{"compound": "CsSbBrF3", "space_group": "P-1, no. 2", "method": "r²SCAN", "bulk modulus [GPa]": 15}
{"compound": "GdFe2Si2", "space_group": "I4/mmm, no. 139", "method": "r²SCAN", "field gradient Vzz (Si) [×10²¹ V/m²]": 1.89, "field gradient's asymmetry (Si)": 0.00}
{"compound": "KCoCl3", "space_group": "P6_3/mmc, no. 194", "method": "r2SCAN+U", "hole mass (in the ab plane) [m_e]": 3.2, "hole mass (along c) [m_e]": 2.8}
{"compound": "NbRuCu", "space_group": "I4mm, no. 107", "method": "r2SCAN+rVV10", "volume [Å³/atom]": 14.6}